{"formula": "Hf-Fe-Sn compound HfFe6Sn6", "sg": "P6/mmm", "xc": "r²SCAN", "average QTAIM atomic volume of Hf [Å³]": 16.1, "average QTAIM atomic volume of Fe [Å³]": 13.1, "average QTAIM atomic volume of Sn [Å³]": 21.1}